La₃PdO (space group Pnma, no. 62) | r²SCAN | imaginary part of the dielectric constant due to interband transitions at 3 eV: 6.4 | imaginary part of the dielectric constant due to interband transitions at 5 eV: 5.9
Mg3PdAu2Ga3 (space group P-62m) | r²SCAN | imaginary part of the dielectric constant due to interband transitions at 0.5 eV: 75 | imaginary part of the dielectric constant due to interband transitions at 0.75 eV: 39 | imaginary part of the dielectric constant due to interband transitions at 1 eV: 55 | imaginary part of the dielectric constant due to interband transitions at 1.25 eV: 38 | imaginary part of the dielectric constant due to interband transitions at 1.5 eV: 27 | imaginary part of the dielectric constant due to interband transitions at 2 eV: 14
Au₂CuIn (space group I-4m2, no. 119) | r²SCAN | imaginary part of the dielectric constant due to interband transitions at 3 eV: 7.5 | imaginary part of the dielectric constant due to interband transitions at 5 eV: 4.4
La₃Rh₂Ga₃ (space group P-62m, no. 189) | r²SCAN | imaginary part of the dielectric constant due to interband transitions at 0.5 eV: 71 | imaginary part of the dielectric constant due to interband transitions at 0.75 eV: 45 | imaginary part of the dielectric constant due to interband transitions at 1 eV: 34 | imaginary part of the dielectric constant due to interband transitions at 1.25 eV: 34 | imaginary part of the dielectric constant due to interband transitions at 1.5 eV: 30 | imaginary part of the dielectric constant due to interband transitions at 2 eV: 15
MgTiNiCu (space group F-43m, no. 216) | r²SCAN | imaginary part of the dielectric constant due to interband transitions at 0.5 eV: 92 | imaginary part of the dielectric constant due to interband transitions at 0.75 eV: 38 | imaginary part of the dielectric constant due to interband transitions at 1 eV: 20 | imaginary part of the dielectric constant due to interband transitions at 1.25 eV: 13 | imaginary part of the dielectric constant due to interband transitions at 1.5 eV: 19 | imaginary part of the dielectric constant due to interband transitions at 2 eV: 20
BaSr₂AsN (space group P4/mmm, no. 123) | r2SCAN+rVV10 | imaginary part of the dielectric constant due to interband transitions at 0.5 eV: 0.31 | imaginary part of the dielectric constant due to interband transitions at 0.75 eV: 0.52 | imaginary part of the dielectric constant due to interband transitions at 1 eV: 0.60 | imaginary part of the dielectric constant due to interband transitions at 1.25 eV: 1.3 | imaginary part of the dielectric constant due to interband transitions at 1.5 eV: 2.5 | imaginary part of the dielectric constant due to interband transitions at 2 eV: 4.7
Ca₄Zn (space group I4/mmm, no. 139) | r²SCAN | imaginary part of the dielectric constant due to interband transitions at 3 eV: 2.8 | imaginary part of the dielectric constant due to interband transitions at 5 eV: 2.9
HfCu₂Zn₃ (space group P6₃/mmc, no. 194) | r²SCAN | imaginary part of the dielectric constant due to interband transitions at 0.5 eV: 33 | imaginary part of the dielectric constant due to interband transitions at 0.75 eV: 47 | imaginary part of the dielectric constant due to interband transitions at 1 eV: 41 | imaginary part of the dielectric constant due to interband transitions at 1.25 eV: 42 | imaginary part of the dielectric constant due to interband transitions at 1.5 eV: 38 | imaginary part of the dielectric constant due to interband transitions at 2 eV: 20
Ag₄Au₃ (space group C2/m, no. 12) | r²SCAN | imaginary part of the dielectric constant due to interband transitions at 3 eV: 5.0 | imaginary part of the dielectric constant due to interband transitions at 5 eV: 4.2
ZrIr₃ (space group P6₃/mmc, no. 194) | r²SCAN | imaginary part of the dielectric constant due to interband transitions at 0.5 eV: 70 | imaginary part of the dielectric constant due to interband transitions at 0.75 eV: 46 | imaginary part of the dielectric constant due to interband transitions at 1 eV: 33 | imaginary part of the dielectric constant due to interband transitions at 1.25 eV: 28 | imaginary part of the dielectric constant due to interband transitions at 1.5 eV: 27 | imaginary part of the dielectric constant due to interband transitions at 2 eV: 28
MgIr2Zn (space group C2/m) | r²SCAN | imaginary part of the dielectric constant due to interband transitions at 3 eV: 13 | imaginary part of the dielectric constant due to interband transitions at 5 eV: 7.3
Fe3Ni (space group Immm) | r²SCAN | imaginary part of the dielectric constant due to interband transitions at 3 eV: 14 | imaginary part of the dielectric constant due to interband transitions at 5 eV: 5.7
UFe₂Ni (space group P4/mmm, no. 123) | r²SCAN | imaginary part of the dielectric constant due to interband transitions at 0.5 eV: 46 | imaginary part of the dielectric constant due to interband transitions at 0.75 eV: 36 | imaginary part of the dielectric constant due to interband transitions at 1 eV: 38 | imaginary part of the dielectric constant due to interband transitions at 1.25 eV: 33 | imaginary part of the dielectric constant due to interband transitions at 1.5 eV: 33 | imaginary part of the dielectric constant due to interband transitions at 2 eV: 29
La5IrS4 (space group I4/m) | r2SCAN+rVV10 | imaginary part of the dielectric constant due to interband transitions at 3 eV: 8.9 | imaginary part of the dielectric constant due to interband transitions at 5 eV: 6.2
Mg2Ni3In2 (space group R-3m) | r²SCAN | imaginary part of the dielectric constant due to interband transitions at 3 eV: 15 | imaginary part of the dielectric constant due to interband transitions at 5 eV: 6.7
Sc₃Se₂S₂ (space group C2/m, no. 12) | r²SCAN | imaginary part of the dielectric constant due to interband transitions at 3 eV: 5.0 | imaginary part of the dielectric constant due to interband transitions at 5 eV: 7.5
La₂Rh₃Au (space group R-3m, no. 166) | r²SCAN | imaginary part of the dielectric constant due to interband transitions at 3 eV: 19 | imaginary part of the dielectric constant due to interband transitions at 5 eV: 7.0
HoCuPb (space group P63/mmc) | r²SCAN | imaginary part of the dielectric constant due to interband transitions at 0.5 eV: 19 | imaginary part of the dielectric constant due to interband transitions at 0.75 eV: 21 | imaginary part of the dielectric constant due to interband transitions at 1 eV: 50 | imaginary part of the dielectric constant due to interband transitions at 1.25 eV: 29 | imaginary part of the dielectric constant due to interband transitions at 1.5 eV: 24 | imaginary part of the dielectric constant due to interband transitions at 2 eV: 16
YCuAl (space group P-62m, no. 189) | r²SCAN | imaginary part of the dielectric constant due to interband transitions at 0.5 eV: 44 | imaginary part of the dielectric constant due to interband transitions at 0.75 eV: 36 | imaginary part of the dielectric constant due to interband transitions at 1 eV: 29 | imaginary part of the dielectric constant due to interband transitions at 1.25 eV: 24 | imaginary part of the dielectric constant due to interband transitions at 1.5 eV: 25 | imaginary part of the dielectric constant due to interband transitions at 2 eV: 18
LaHfAu₂Ga₂ (space group P-6m2, no. 187) | r²SCAN | imaginary part of the dielectric constant due to interband transitions at 0.5 eV: 41 | imaginary part of the dielectric constant due to interband transitions at 0.75 eV: 23 | imaginary part of the dielectric constant due to interband transitions at 1 eV: 21 | imaginary part of the dielectric constant due to interband transitions at 1.25 eV: 27 | imaginary part of the dielectric constant due to interband transitions at 1.5 eV: 24 | imaginary part of the dielectric constant due to interband transitions at 2 eV: 15
Y₂ThRu₃ (space group P-3m1, no. 164) | r²SCAN | imaginary part of the dielectric constant due to interband transitions at 3 eV: 15 | imaginary part of the dielectric constant due to interband transitions at 5 eV: 11
Y₂Sc₂O (space group P4/mmm, no. 123) | r²SCAN | imaginary part of the dielectric constant due to interband transitions at 3 eV: 7.7 | imaginary part of the dielectric constant due to interband transitions at 5 eV: 4.6
Tm₆Ni₂Ga (space group Immm, no. 71) | r²SCAN | imaginary part of the dielectric constant due to interband transitions at 0.5 eV: 64 | imaginary part of the dielectric constant due to interband transitions at 0.75 eV: 42 | imaginary part of the dielectric constant due to interband transitions at 1 eV: 41 | imaginary part of the dielectric constant due to interband transitions at 1.25 eV: 31 | imaginary part of the dielectric constant due to interband transitions at 1.5 eV: 29 | imaginary part of the dielectric constant due to interband transitions at 2 eV: 21
NbPd₁₅Zn₄ (space group P4/mmm, no. 123) | r²SCAN | imaginary part of the dielectric constant due to interband transitions at 3 eV: 15 | imaginary part of the dielectric constant due to interband transitions at 5 eV: 5.6
K₂SrInAs₂ (space group Pmc2₁, no. 26) | r2SCAN+rVV10 | imaginary part of the dielectric constant due to interband transitions at 3 eV: 8.7 | imaginary part of the dielectric constant due to interband transitions at 5 eV: 6.2
beta-divanadium nitride | r²SCAN | imaginary part of the dielectric constant due to interband transitions at 0.5 eV: 49 | imaginary part of the dielectric constant due to interband transitions at 0.75 eV: 52 | imaginary part of the dielectric constant due to interband transitions at 1 eV: 49 | imaginary part of the dielectric constant due to interband transitions at 1.25 eV: 40 | imaginary part of the dielectric constant due to interband transitions at 1.5 eV: 30 | imaginary part of the dielectric constant due to interband transitions at 2 eV: 31
Zr₁₀Sn₇ (space group P-31m, no. 162) | r²SCAN | imaginary part of the dielectric constant due to interband transitions at 0.5 eV: 58 | imaginary part of the dielectric constant due to interband transitions at 0.75 eV: 27 | imaginary part of the dielectric constant due to interband transitions at 1 eV: 25 | imaginary part of the dielectric constant due to interband transitions at 1.25 eV: 23 | imaginary part of the dielectric constant due to interband transitions at 1.5 eV: 22 | imaginary part of the dielectric constant due to interband transitions at 2 eV: 16
NbPt6Sn (space group P4/mmm) | r²SCAN | imaginary part of the dielectric constant due to interband transitions at 0.5 eV: 36 | imaginary part of the dielectric constant due to interband transitions at 0.75 eV: 31 | imaginary part of the dielectric constant due to interband transitions at 1 eV: 37 | imaginary part of the dielectric constant due to interband transitions at 1.25 eV: 33 | imaginary part of the dielectric constant due to interband transitions at 1.5 eV: 35 | imaginary part of the dielectric constant due to interband transitions at 2 eV: 31
LaY₂In₉ (space group P4/mmm, no. 123) | r²SCAN | imaginary part of the dielectric constant due to interband transitions at 0.5 eV: 61 | imaginary part of the dielectric constant due to interband transitions at 0.75 eV: 25 | imaginary part of the dielectric constant due to interband transitions at 1 eV: 37 | imaginary part of the dielectric constant due to interband transitions at 1.25 eV: 42 | imaginary part of the dielectric constant due to interband transitions at 1.5 eV: 38 | imaginary part of the dielectric constant due to interband transitions at 2 eV: 25
CaLaY₂ (space group R3m, no. 160) | r²SCAN | imaginary part of the dielectric constant due to interband transitions at 0.5 eV: 67 | imaginary part of the dielectric constant due to interband transitions at 0.75 eV: 42 | imaginary part of the dielectric constant due to interband transitions at 1 eV: 32 | imaginary part of the dielectric constant due to interband transitions at 1.25 eV: 33 | imaginary part of the dielectric constant due to interband transitions at 1.5 eV: 25 | imaginary part of the dielectric constant due to interband transitions at 2 eV: 17
LaRu₂Si₂N (space group I4/mmm, no. 139) | r²SCAN | imaginary part of the dielectric constant due to interband transitions at 3 eV: 8.8 | imaginary part of the dielectric constant due to interband transitions at 5 eV: 6.0
La2Pd4CuSi3 (space group P-4m2) | r²SCAN | imaginary part of the dielectric constant due to interband transitions at 0.5 eV: 79 | imaginary part of the dielectric constant due to interband transitions at 0.75 eV: 49 | imaginary part of the dielectric constant due to interband transitions at 1 eV: 22 | imaginary part of the dielectric constant due to interband transitions at 1.25 eV: 19 | imaginary part of the dielectric constant due to interband transitions at 1.5 eV: 16 | imaginary part of the dielectric constant due to interband transitions at 2 eV: 10